DFT (r2SCAN) run on Pd₂YLiGe₂ (P3̄m1, no. 164) finished: ΔE_hull = 12 meV per atom, E_coh = 4.40 eV per atom, Fermi-level density of states = 0.44 per eV per atom, Sommerfeld parameter γ from the bare DOS at EF = 6.24 mJ/(mol K²), ρ = 7.26 g/cc
r²SCAN+rVV10 run on amorphous Sb45Ag5Se50 (remark: a learned potential made the glass) finished: vibrational entropy S_vib at room temperature = 5.53 k_B per atom, E_ZPE = 20.9 meV per atom
harmonic phonons (r²SCAN, with PBEsol+U's Born charges) run on caesium nickel fluoride (CsNiF₃) (Pm3̄m, no. 221) finished: r2SCAN ratio of the top to the bottom of the first phonon gap (1 if gapless) = 1, ZPVE (r²SCAN) = 39.4 meV per atom, r2SCAN vibrational entropy at 298 K = 140.5 J/(mol K), harmonic heat capacity CV at 298 K (r2SCAN) = 113.0 J/(mol K), octahedral tilt mode frequency (r2SCAN, negative if imaginary) = 196 1/cm
r²SCAN+rVV10 run on Se-Te-Ge-As glass (28 at.% Te, 22 at.% Ge and 19 at.% As, balance Se) (remark: a learned potential made the glass) finished: vibrational entropy S_vib at room temperature = 5.15 k_B per atom, E_ZPE = 24.9 meV per atom
DFT (r2SCAN) run on Pd3TlH (Pm-3m) finished: ΔE_hull = 0.0 meV per atom, E_coh = 3.63 eV per atom, Fermi-level density of states = 0.08 per eV per atom, Sommerfeld parameter γ from the bare DOS at EF = 0.95 mJ/(mol K²), ρ = 12.72 g/cc, formation energy with SOC = -0.283 eV per atom
DFT (r2SCAN) run on Ga₄FeSr (Pmma, no. 51) finished: ΔE_hull = 155 meV per atom, E_coh = 3.23 eV per atom, Fermi-level density of states = 0.37 per eV per atom, Sommerfeld parameter γ from the bare DOS at EF = 5.22 mJ/(mol K²), ρ = 6.11 g/cc
DFT (r2SCAN) run on CuRhLa₂ (Amm2, no. 38) finished: ΔE_hull = 33 meV per atom, E_coh = 4.78 eV per atom, Fermi-level density of states = 0.69 per eV per atom, Sommerfeld parameter γ from the bare DOS at EF = 6.52 mJ/(mol K²), ρ = 7.62 g/cc
PBEsol+DMFT run on ZnCo₂Mn₂Hf (P4̄m2, no. 115), 2 + 2 superlattice finished: electronic heat capacity coefficient = 44.904 mJ/(mol K²)
r²SCAN+rVV10 run on silicon aluminum oxide glass (Si₀.₆₇Al₀.₃₃O₁.₈₃₅) (remark: a learned potential made the glass) finished: vibrational entropy S_vib at room temperature = 1.71 k_B per atom, E_ZPE = 100 meV per atom
r²SCAN+rVV10 run on La4CeP5 (I4/m) finished: ΔE_hull = 1 meV per atom, E_coh = 5.70 eV per atom, Fermi-level density of states = 0.44 per eV per atom, Sommerfeld parameter γ from the bare DOS at EF = 10.3 mJ/(mol K²), ρ = 5.19 g/cc
PBEsol+DMFT run on Zn₅Pd₄Rh (P4/mmm, no. 123) finished: electronic heat capacity coefficient = 6.60 mJ/(mol K²)
DFT (r2SCAN) run on CuGa2 finished: relative formation volume = -8.57 %, formation enthalpy = -22.68 kJ/mol, energy above the convex hull of competing phases = -6.27 kJ/mol, elastic modulus (E) = 113.200 GPa, bulk modulus B = 95.4 GPa, elastic shear modulus = 43.4 GPa
PBEsol+DMFT run on Ti3In2 (R-3m), (10-11) surface, 7.8 Å film finished: electronic heat capacity coefficient = 21.250 mJ/(mol K²)
DFT (r2SCAN) run on Ni₃Ge (Pmmn, no. 59) finished: ΔE_hull = 38 meV per atom, E_coh = 4.67 eV per atom, Fermi-level density of states = 0.57 per eV per atom, Sommerfeld parameter γ from the bare DOS at EF = 5.32 mJ/(mol K²), ρ = 9.37 g/cc
DFT (r2SCAN) run on Sc₄MnMgS₈ (R3m, no. 160) finished: heat capacity Cv at 50 K = 63 J/(mol K), heat capacity Cv at 100 K = 172 J/(mol K), heat capacity Cv at 200 K = 280 J/(mol K), heat capacity Cv at 298 K = 315 J/(mol K), heat capacity Cv at 600 K = 340 J/(mol K), heat capacity Cv at 1000 K = 346 J/(mol K)
r²SCAN with the coupling to phonons run on primitive tetragonal Rh₄YB₄, spin-orbit: if heavy finished: r2SCAN electronic specific heat coefficient γ, including any spin-orbit correction = 21.67 mJ/(mol K²) [measured: Sommerfeld coefficient = 21.96 mJ/(mol K²) (CeCo4B4 type, heat capacity)]
PBEsol+DMFT run on Al₃Cu₂Rh (P3̄m1, no. 164) finished: electronic heat capacity coefficient = 2.994 mJ/(mol K²)
DFT (r2SCAN) run on AgCuPd2F8 (P-1) finished: ΔE_hull = 63 meV per atom, E_coh = 3.30 eV per atom, Fermi-level density of states = 0.34 per eV per atom, Sommerfeld parameter γ from the bare DOS at EF = 9.6 mJ/(mol K²), ρ = 5.59 g/cc
DFT (r2SCAN) run on In₃Ag₂Ba (C2/m, no. 12) finished: ΔE_hull = 41 meV per atom, E_coh = 2.85 eV per atom, Fermi-level density of states = 0.37 per eV per atom, Sommerfeld parameter γ from the bare DOS at EF = 5.28 mJ/(mol K²), ρ = 7.34 g/cc
DFT (r2SCAN) run on Os₂Th₂Si₂C (C2/m, no. 12) finished: ΔE_hull = 0.0 meV per atom, E_coh = 7.16 eV per atom, Fermi-level density of states = 0.60 per eV per atom, Sommerfeld parameter γ from the bare DOS at EF = 9.94 mJ/(mol K²), ρ = 11.87 g/cc, formation energy with SOC = -0.719 eV per atom
PBEsol+DMFT run on CoIn6Bi2 (P-62m) finished: electronic heat capacity coefficient = 14.418 mJ/(mol K²)
DFT (PBEsol) run on EuGe2-type barium silicide (BaSi2) finished: mean linear thermal expansivity at room temperature = 10.38 10⁻⁶/K, Grüneisen coefficient at a temperature of 300 K = 1.122, isobaric heat capacity Cp at room temperature = 69.57 J/(mol K), entropy S at T = 298.15 K = 94.44 J/(mol K) [measured: BaSi2 (Pnma): linear thermal expansion coefficient = 8.2 10⁻⁶/K (293 to 923 K)]
r²SCAN+rVV10 run on Tl2CdSnS4 (I-42m) finished: heat capacity Cv at 50 K = 90.4 J/(mol K), heat capacity Cv at 100 K = 137.6 J/(mol K), heat capacity Cv at 200 K = 176.0 J/(mol K), heat capacity Cv at 298 K = 188.0 J/(mol K), heat capacity Cv at 600 K = 196.8 J/(mol K), heat capacity Cv at 1000 K = 198.4 J/(mol K)
DFT (r2SCAN) run on La3Pd3Au2 (P-62m) finished: ΔE_hull = 0.0 meV per atom, E_coh = 4.78 eV per atom, Fermi-level density of states = 0.36 per eV per atom, Sommerfeld parameter γ from the bare DOS at EF = 6.80 mJ/(mol K²), ρ = 9.94 g/cc, formation energy with SOC = -0.924 eV per atom